Formula; Space group; Functional; Result
Fe4Al3 intermetallic; I4/mmm; v2-sregTM; computed band gap 0.00 eV
La3Zn2Ga9; Immm; DFT-r2SCAN; "L* 83; colour parameter a* 0.00; CIELAB b* 0.00; colour coordinate C* (CIELAB) 0.00"